Calculated properties

Ba3LaY3O9 [R3, #146] by GGA-PBEsol → unit cell volume (hexagonal axes, 48 atoms) 832.5 Å³, volume per atom 17.34 Å³
strontium hydride bromide [P4/nmm, #129] by GGA-PBE → unit cell volume (6 atoms) 133.5 Å³
Li4C2PN3 [Amm2, #38] by vdW-DF-cx → unit cell volume 303.8 Å³, number of atoms in the cell 20, volume per atom 15.19 Å³
HfTiC2 [P4/mmm, #123] by r²SCAN → unit cell volume 45.63 Å³, number of formula units Z 1
BaSr5Mg2Ag4 [I4/mmm, #139] by rev-vdW-DF2 → unit cell volume 783.4 Å³, number of formula units Z 2, volume per atom 32.64 Å³
Ge2Si [Imma, #74] by GGA-PBEsol → unit cell volume (12 atoms) 261.1 Å³
Mo3Ni2Si10 [I4/mmm, #139] by PET-OMat-S (machine-learned potential) → unit cell volume (30 atoms) 439.5 Å³, volume per atom 14.65 Å³
Mn4Al5Si3 [Cm, #8] by r²SCAN → unit cell volume 292.3 Å³, number of atoms in the cell 24